FeIrP (F-43m); DFT-r2SCAN; unscreened plasma frequency: 4.15 eV; √⟨v_F²⟩: 4.09 ×10⁵ m/s; interconnect figure of merit ρλ: 12.2 ×10⁻¹⁶ Ω m²
BeCaO5Os (C2/c); DFT-r2SCAN; unscreened plasma frequency: 1.12 eV; √⟨v_F²⟩: 1.56 ×10⁵ m/s; interconnect figure of merit ρλ: 65.7 ×10⁻¹⁶ Ω m²; minimum unscreened plasma frequency: 0.47 eV; ħω_p (max): 1.38 eV; resistivity × MFP along the best axis: 44.4 ×10⁻¹⁶ Ω m²
HfP4Sc2Ti (P2/m); DFT-r2SCAN; unscreened plasma frequency: 4.56 eV; √⟨v_F²⟩: 5.45 ×10⁵ m/s; interconnect figure of merit ρλ: 13.8 ×10⁻¹⁶ Ω m²; minimum unscreened plasma frequency: 4.34 eV; ħω_p (max): 4.76 eV; resistivity × MFP along the best axis: 13.0 ×10⁻¹⁶ Ω m²
Zr3Co8Ga (R3m); DFT-r2SCAN; unscreened plasma frequency: 2.47 eV; √⟨v_F²⟩: 1.76 ×10⁵ m/s; interconnect figure of merit ρλ: 17.7 ×10⁻¹⁶ Ω m²; minimum unscreened plasma frequency: 2.43 eV; ħω_p (max): 2.55 eV; resistivity × MFP along the best axis: 17.6 ×10⁻¹⁶ Ω m²